Computed values

Formula & Space group & Case & Method & Result \\
\hline
triclinic niobium trisulfide & - & holes in the valence band & HSE06 + spin-orbit coupling & maximum power factor per unit relaxation time (PF/τ) at 300 K 15 ×10¹⁰ W/(m K² s); maximum power factor per unit relaxation time (PF/τ) at 600 K 22 ×10¹⁰ W/(m K² s); maximum power factor per unit relaxation time (PF/τ) at 900 K 25 ×10¹⁰ W/(m K² s) \\
Ba2In5As5 & Pnma & - & r2SCAN+rVV10 shifted to the HSE06 gap & calculated energy difference ΔE (absorption onset minus band gap) 0.45 eV; direct absorption edge (α = 10 μm⁻¹) 1.81 eV; direct contribution to the absorption coefficient at 589 nm 18 per μm; theoretical maximum power conversion efficiency of a 0.5 μm thick solar cell from direct absorption 14.6 % \\